## Ta2Ti2GeSi [P4mm], shear strain of +2.25% between the [110] and [001] directions
OFR2 results
density of states N(E) averaged over approximately E_F ± 0.2 eV: 0.536 states/eV per atom
total energy per atom referenced to zero strain: 1.887 meV atom⁻¹
τ_shear: 1.683 GPa